Calculated properties

Compound, Symmetry, Theory, Result
cubic Sb₄SiSe₈, F4̄3m, WC, volume of the unit cell 1492 Å³; number of formula units Z 4
cubic Hf₂CrPd, Fm3̄m, r2SCAN, unit cell volume (Z = 4) 272.6 Å³
chalcopyrite magnesium germanium diarsenide, -, r²SCAN-L, volume of the unit cell (16 atoms) 395.1 Å³
monoclinic diplatinum trioxide (Pt₂O₃), Cm, r2SCAN, conventional cell volume (Z = 32) 1808 Å³
ZnSnSb2, I-42d, sX-LDA, volume of the unit cell 490.4 Å³; number of atoms in the cell 16
Ga3AlN4, P-43m, PET-OMat-S (machine-learned potential), volume of the unit cell 91.75 Å³; number of formula units Z 1
tetragonal BeZnSnPbAs₄, I4̄, HSE06, cell volume V (16 atoms) 388.8 Å³
L21 HfMnRh₂, -, r2SCAN, unit cell volume 250.1 Å³; number of formula units Z 4
tetragonal Sb₃Al₂N₅, I4̄m2, HSE06, cell volume 291.5 Å³; number of formula units Z 2
Zr3Si3N8, R3, SevenNet-l3i5 (machine-learned potential), unit cell volume (hexagonal axes) 500.4 Å³; number of atoms in the cell 42; volume per atom 11.91 Å³
V4NiGa, Cmmm, r2SCAN, unit cell volume 153.5 Å³; number of atoms in the cell 12
epsilon-dititanium nitride, P4₂/mnm, MACE-MPA-0 (machine-learned potential), unit cell volume (Z = 2) 73.85 Å³; volume per atom 12.31 Å³
monoclinic SnIrO₄, P2₁/c, r²SCAN+rVV10, volume of the unit cell (Z = 4) 270.2 Å³
monoclinic KMo₂ReTe₃, P2₁/m, r²SCAN+rVV10, unit cell volume 363.6 Å³; number of atoms in the cell 14
L12 TiPd₃, -, PBEsol, unit cell volume 57.78 Å³; number of atoms in the cell 4
orthorhombic TiPd₂, Immm, r2SCAN, unit cell volume (6 atoms) 91.05 Å³; volume per atom 15.18 Å³
CaO2, Cmcm, r²SCAN+D3(BJ), conventional cell volume (Z = 4) 164.6 Å³
rhombohedral Ba₂Pt, R3̄m, HSE06, "unit-cell volume (hexagonal axes, Z = 3) 416.5 Å³; volume per atom 46.28 Å³"
pyrite-type platinum diarsenide, -, PBEsol, unit-cell volume (Z = 4) 214.2 Å³
Fr3AuSe2, R-3c, r²SCAN+rVV10, unit cell volume (hexagonal axes) 1624 Å³; number of formula units Z 6
orthorhombic SnSiO₄, Cmmm, rev-vdW-DF2, cell volume 122.2 Å³; number of formula units Z 2
cubic NaCsGeH₆, F4̄3m, PET-MAD-S 1.6 (machine-learned potential), conventional cell volume 581.4 Å³; number of formula units Z 4
trigonal WMoSe₄, P3̄m1, rev-vdW-DF2, cell volume 247.0 Å³; number of atoms in the cell 12
tetragonal Li₂ZnGeS₄, I4̄, HSE06, unit cell volume (Z = 2) 323.0 Å³